Within r2SCAN, Sc2Pt3Al (space group R-3m) is found to have a plasma frequency ωp of 4.46 eV, a vF,rms of 5.38 ×10⁵ m/s, a ρ0λ product of 13.9 ×10⁻¹⁶ Ω m², a minimum plasma frequency of 3.30 eV, a highest plasma frequency ωp in any direction of 6.15 eV and a ρ × λ (best axis) of 7.60 ×10⁻¹⁶ Ω m².
tetragonal LaRh2B2C (space group I4/mmm) was studied in r2SCAN, where its La-5d N(EF) per eV per La atom equals 0.25, its La-4f N(EF) per eV per La atom equals 0.065, its Rh-4d N(EF) per eV per Rh atom equals 0.43, its B-2p N(EF) per eV per B atom equals 0.16 and its C-2p N(EF) per eV per C atom equals 0.33.
Within r2SCAN, orthorhombic ScCm2NbO7 (space group Imma) is found to have an energy above the ground-state hull of 32 meV/atom, a cohesive energy Ec of 6.91 eV per atom, a mass per unit volume of 8.46 g/cm^3, a net magnetisation of 0.00 μB per formula unit and a spin-orbit-corrected formation energy per atom of -3.452 eV per atom.
Within r2SCAN, inverse Heusler Fe2NiSi is found to have a C11 of 279 GPa, a C12 of 176 GPa and a C44 of 142 GPa.
Ti13Bi3 (space group Amm2) was studied in r2SCAN, where its total spin mag. moment incl. SO coupling equals 4.35 μB per formula unit.
O vacancy in beta-V2O5 (space group P21/m) (site 2e at 0.68 0.25 0.0, in equilibrium with the phases into which the crystal would decompose) was studied in r²SCAN+rVV10 with HSE06 band edges (remark: further charges may be stable), where its defect formation energy with EF halfway between the VBM and CBM equals 0.10 eV.
CeNdH2Br4 (space group P-6m2) was studied in r²SCAN+rVV10, where its 5d orbital population per Ce atom (occupied states) equals 1.8, its 4f orbital population per Ce atom (occupied states) equals 1.2, its mean energy of the filled cerium 4f states measured from the valence band edge equals -0.32 eV, its 5d orbital population per Nd atom (occupied states) equals 1.9, its 1s orbital population per H atom (occupied states) equals 1.2 and its mean energy of the filled hydrogen 1s states measured from the valence band edge equals -3.54 eV.
tetragonal Sr-Sc compound SrSc2 (space group I4/mmm) was studied in r2SCAN, where its mass per unit volume equals 2.99 g/cm^3, its ΔE vs. competing phases equals 264 meV/atom, its cohesive energy Ec equals 3.02 eV per atom and its total density of states (TDOS) at EF equals 1.14 per eV per atom.
LiPuVF6 (space group P-31c) was studied in r²SCAN+U, where its m(Pu) equals 4.44 Bohr magnetons and its m(V) equals 2.25 Bohr magnetons.
A (010) film of TaPd6Cu5 (about 12 Å thick ({110} on the underlying tetragonal axes), with Ni for the outermost Cu) was studied in PBEsol, where its mean nearest-neighbor separation equals 2.559 Å, its distance between the outermost atomic planes equals 9.729 Å and its separation between a replacement atom and the closest atom in the rest of the thin film equals 2.497 Å.
Zr4CP2N (space group P-3m1) was studied in r2SCAN, where its plasma frequency ωp equals 3.65 eV, its vF,rms equals 4.57 ×10⁵ m/s, its ρ0λ product equals 17.6 ×10⁻¹⁶ Ω m², its minimum plasma frequency equals 2.32 eV, its highest plasma frequency ωp in any direction equals 4.16 eV and its ρ × λ (best axis) equals 13.9 ×10⁻¹⁶ Ω m².
Within r²SCAN+rVV10, monoclinic Y4RhTe2S (space group P2/m) is found to have an Y–Rh nearest-neighbor distance of 2.74 Å, an Y–S nearest-neighbor distance of 2.81 Å and an Y–Te nearest-neighbor distance of 3.09 Å.
GaCl2I (space group C2/m) was studied in LDA, where its frequency of the lowest Γ-point optical mode (negative values denote imaginary frequencies) equals 38.32 cm⁻¹.
An oxygen self-interstitial in triclinic Y4Hf3O12 (yttrium hafnium oxide) (space group P-1) was studied in r²SCAN with HSE06 band edges, where its ZPL (e⁻ capture at q = 0) equals 4.16 eV.
monoclinic SrPb5Te6 (strontium lead telluride) (space group C2/m) ((001)-plane biaxial strain: +3%) was studied in PBEsol, where its volume equals 34.8 Å^3/atom.
Within r2SCAN, monoclinic Rh-Pd-Pt compound RhPd2Pt6 (space group C2/m) is found to have a C46 of 23.3 GPa.